crystal & symmetry & system & functional & result \\
\hline
Co5Ga & C2/m & (001) surface, ending in 3 Co over Co2Ga and, on the other side, ending in Co2Ga over 3 Co & r2SCAN & average surface energy 1.98 J m⁻²; mean tensile surface stress averaged over in-plane directions 4.0 N/m \\
Mn7Pd9 & I4/mmm & (101) surface, ending in 2 Mn over 2 Pd and, on the other side, ending in MnPd3 over 2 Mn & r2SCAN & average surface energy 1.82 J m⁻²; mean tensile surface stress averaged over in-plane directions 0.9 N/m \\
monoclinic CdCu₂SiTeS₃ & Cm & (11-1)-oriented surface, top layer a half layer of Cd, then S & r2SCAN & average surface energy 0.46 J m⁻²; mean tensile surface stress averaged over in-plane directions -0.3 N/m \\
monoclinic HgCu₂GeTe₂Se₂ & C2 & (110)-oriented surface, top layer a half layer of Hg, then Te and, on the other side, top layer a half layer of Hg, then Se & r2SCAN+rVV10 & average surface energy 0.51 J m⁻²; mean tensile surface stress averaged over in-plane directions -0.1 N/m \\
Ba2CoWO6 & Fm-3m & (100) surface, ending in CoWO4 over O and, on the other side, ending in O over 2 Ba & r2SCAN+U & average surface energy 1.21 J m⁻²; occupied surface-state energy relative to the VBM 0.72 eV; mean tensile surface stress averaged over in-plane directions 1.9 N/m \\
tetragonal CuNb₄Si & P4/mcc & (001)-oriented surface, top layer 4 Nb, then CuSi and, on the other side, top layer CuSi, then 4 Nb & r2SCAN & average surface energy 2.57 J m⁻²; mean tensile surface stress averaged over in-plane directions 2.5 N/m \\
orthorhombic SnCrO₄ & Cmmm & (110)-oriented surface, top layer O, then Cr and, on the other side, top layer O, then Sn & r2SCAN & average surface energy 1.27 J m⁻²; mean tensile surface stress averaged over in-plane directions 1.5 N/m \\
hexagonal barium zirconium selenide & - & (11-21)-oriented surface, top layer BaSe₂ (out of BaSe₃), then Zr and BaSe₃ and, on the other side, top layer Se (out of BaSe₃), then Zr & r2SCAN+rVV10 & average surface energy 0.51 J m⁻²; mean tensile surface stress averaged over in-plane directions 0.6 N/m \\
cubic InCu₄Mg & F-43m & (111)-oriented surface, top layer 3 Cu, then In and, on the other side, top layer Mg, then Cu & r2SCAN & average surface energy 1.35 J m⁻²; mean tensile surface stress averaged over in-plane directions 0.3 N/m \\
Cu2InAlTe4 & I-4 & (101) surface, ending in Cu over Te and Cu and, on the other side, ending in Te over Al & r2SCAN+rVV10 & average surface energy 0.56 J m⁻²; mean tensile surface stress averaged over in-plane directions 0.2 N/m \\
trigonal Zn₂SeS & P3m1 & (01-12)-oriented surface, top layer a half layer of Zn, then Se and, on the other side, top layer a half layer of Zn, then S & r2SCAN & average surface energy 0.68 J m⁻²; occupied surface-state energy relative to the VBM 0.77 eV; mean tensile surface stress averaged over in-plane directions 0.1 N/m \\
monoclinic manganese bismuth selenide (Bi₂MnSe₄) & C2/m & (001)-oriented surface, top layer Se, then Bi & r2SCAN+rVV10 & average surface energy 0.30 J m⁻²; mean tensile surface stress averaged over in-plane directions -0.1 N/m \\
Ca4PdO6 & R-3c & (10-11) surface, ending in O over 2 Ca and, on the other side, ending in Ca over O & r2SCAN & average surface energy 1.31 J m⁻²; occupied surface-state energy relative to the VBM 0.42 eV; energy separation of unfilled surface states below the conduction-band bottom 0.83 eV; mean tensile surface stress averaged over in-plane directions 0.7 N/m \\
rhombohedral Hf₈C₄N & R-3m & (01-12)-oriented surface, top layer Hf₄C₂, then Hf₄C₂N and, on the other side, top layer Hf₄C₂N, then Hf₄C₂ & r2SCAN & average surface energy 2.02 J m⁻²; mean tensile surface stress averaged over in-plane directions 2.8 N/m \\
tetragonal Zn₄RuY₂ & P4/nmm & (110)-oriented surface, top layer YZn₂, then Zn and, on the other side, top layer Zn, then YRu & r2SCAN & average surface energy 1.40 J m⁻²; mean tensile surface stress averaged over in-plane directions 2.1 N/m \\
hexagonal SnGa₅SrBa₄ & P-6m2 & (0001)-oriented surface, top layer a half layer of Ba, then BaGa and, on the other side, top layer a half layer of Ba, then SrSn & r2SCAN & average surface energy 0.55 J m⁻²; mean tensile surface stress averaged over in-plane directions 0.6 N/m \\
monoclinic Mo₂SbS₂ & P2₁/m & (100)-oriented surface, top layer Mo, then S and, on the other side, top layer S, then Mo & r2SCAN & average surface energy 0.98 J m⁻²; mean tensile surface stress averaged over in-plane directions 0.1 N/m \\
tetragonal ZnAg₄Sc₅ & P4/mmm & (001)-oriented surface, top layer Sc, then Zn and, on the other side, top layer Ag, then Sc, Ag, Sc, Ag, Sc and Ag & r2SCAN & average surface energy 1.40 J m⁻²; mean tensile surface stress averaged over in-plane directions 1.5 N/m \\
monoclinic C₂H₁₀AlB₅N₂O₁₀ & Pc & (100)-oriented surface, top layer H, then OH₂ and, on the other side, top layer O, then BO & r2SCAN+rVV10 & average surface energy 0.69 J m⁻²; occupied surface-state energy relative to the VBM 0.23 eV; mean tensile surface stress averaged over in-plane directions 0.0 N/m \\
tetragonal AlGaIr₂Co₂Ti₂ & P-4m2 & (101)-oriented surface, top layer 2 Co, then GaAl and, on the other side, top layer 2 Ti, then 2 Ir & r2SCAN & average surface energy 2.43 J m⁻²; mean tensile surface stress averaged over in-plane directions 1.6 N/m \\
rhombohedral MgB & R-3m & (10-11)-oriented surface, top layer Mg, then Mg and, on the other side, top layer B, then B & r2SCAN & average surface energy 1.52 J m⁻²; mean tensile surface stress averaged over in-plane directions 0.8 N/m \\
cubic Laves phase lanthanum dialuminide & - & (100)-oriented surface, top layer 2 Al, then La and, on the other side, top layer La, then 2 Al & r2SCAN & average surface energy 1.32 J m⁻²; mean tensile surface stress averaged over in-plane directions 1.0 N/m \\
cubic Ta₄Sr₃O₁₂ & Im-3 & (310)-oriented surface, top layer a half layer of O, then SrTa₂O₂ and, on the other side, top layer a half layer of O, then 2 O and Sr₂Ta₂O₂ & r2SCAN & average surface energy 1.34 J m⁻²; mean tensile surface stress averaged over in-plane directions 1.9 N/m \\
cubic ZnMg₃O₄ & P-43m & (210)-oriented surface, top layer a half layer of Mg, then a half layer of O, Mg (out of MgZn) and 2 O and, on the other side, top layer Zn (out of MgZn), then a half layer of O, a half layer of Mg and 2 O & r2SCAN & average surface energy 1.94 J m⁻²; occupied surface-state energy relative to the VBM 0.83 eV; energy separation of unfilled surface states below the conduction-band bottom 0.17 eV; mean tensile surface stress averaged over in-plane directions 0.0 N/m \\